Computed values

With DFT (PBEsol), we obtain for Li6S2Se (I4/mmm) (+1.5% biaxial strain in the (001) plane) a calculated bandgap energy of 3.0 eV.
With r2SCAN meta-GGA, we obtain for Ba3Si6O9N4 (P3) a frequency of the most intense Raman mode of 290 cm⁻¹, an area percentage of the strongest Raman peak of 11, a Raman scattering efficiency of the most intense mode of 17 ×10⁻⁹ per cm per sr, a combined scattering efficiency of all Raman-active modes of 150 ×10⁻⁹ per cm per sr and a mean optical dielectric constant of 3.12.
Calculations on amorphous Hf53Sc47 oxide with r2SCAN+rVV10 (remark: a learned potential made the glass) yield a harmonic heat capacity at 500 K of 0.429 J/g·K and a harmonic heat capacity at 600 K of 0.443 J/g·K.
Calculations on C12H16FNO5 (P2_1) with r2SCAN+rVV10 yield an electron occupation of the 2p subshell per carbon atom of 2.6, a band center ε_2p − E_VBM of occupied C states of -5.71 eV, an electron occupation of the 1s subshell per hydrogen atom of 0.6, a band center ε_1s − E_VBM of occupied H states of -6.37 eV, an electron occupation of the 2p subshell per oxygen atom of 4.7 and a band center ε_2p − E_VBM of occupied O states of -4.65 eV.
With r2SCAN meta-GGA, we obtain for Ta2NbRuPt2 (Pmma) a plasma energy ħω_p of 3.97 eV, an rms band velocity at the Fermi level of 3.77 ×10⁵ m/s, a ρ0λ product of 13.2 ×10⁻¹⁶ Ω m², a plasma frequency along the direction where it is lowest of 2.51 eV, a maximum plasma frequency of 5.19 eV and a ρ × λ (best axis) of 8.40 ×10⁻¹⁶ Ω m².
With r2SCAN meta-GGA, we obtain for InGaS2 (I4/mcm) a shear modulus G of 26.6 GPa, an E of 65.0 GPa, a Poisson ratio of 0.22, a D_calc of 4.49 g/cm3, a bulk modulus B of 38.7 GPa and a universal elastic anisotropy index of 0.65.
With r2SCAN+rVV10, we obtain for Y5Sn2Sb2 (Cmce) a total spin moment (SOC included) of 1.06 μB per formula unit.
With r2SCAN meta-GGA, we obtain for Hf3Co2Ru (P4/mmm) (remark: metallic, and in good metals electrons carry most of the heat) a Pugh's ductility index (B/G) of 1.86, a P-wave velocity VP of 4.75 km s⁻¹, a transverse speed of sound of 2.66 km s⁻¹, a Debye sound velocity vD of 2.96 km s⁻¹, a Debye temperature of 347 K and a minimum phonon thermal conductivity of 0.87 W m-1 K-1.
Calculations on YCrTeO6 (P-31c) with r2SCAN+U and HSE06 yield a max. polar LO freq. of 750 cm⁻¹.
Calculations on Ag5Zn2Sn (I4/mmm) with r2SCAN meta-GGA yield a closest Ag–Ag contact distance of 2.83 Å, a nearest-neighbour Ag–Sn distance of 2.83 Å and a nearest-neighbour Ag–Zn distance of 2.83 Å.
Calculations on SrMn3(P2O7)2 (P2_1/c) with r2SCAN+U yield an energy above the hull (EAH) of 0.0 meV atom⁻¹ and a D_calc of 3.69 g/cm3.
Calculations on AgAlSnSe4 (I-4) (at 300 K) with r2SCAN+rVV10 yield a median free path ℓ of the phonons that carry heat of 60 nm, a median velocity of the phonons responsible for heat conduction of 1.6 km s⁻¹ and a thermal-conductivity-weighted median phonon lifetime of 31 ps.
With r2SCAN+rVV10, we obtain for VP2O4Cl7 (P-1) a mean atomic volume of 22 A^3/atom.
Calculations on substitutional Mg on the Y site (Mg_Y) in A-type Y2O3 (P-3m1) (in the growth that favours it most) with r2SCAN with HSE06 band edges (remark: further charges may be stable) yield a ΔHf (EF = E_VBM + Eg/2) of -0.01 eV.
Calculations on melt-quenched amorphous boron calcium silicon oxynitride (Ca/(B+Ca+Si) = 0.21, Si/(B+Ca+Si) = 0.17, N/(N+O) = 0.32) with r2SCAN+rVV10 (remark: a learned potential made the glass) yield a longitudinal sound speed cL of 6.25 km s⁻¹ and a transverse sound velocity vt of 3.42 km s⁻¹.
With HSE06 hybrid DFT, we obtain for CsNa2Bi (Pmmn) (-0.5% uniaxial strain along [010]) a calculated smallest direct gap of 0.427 eV.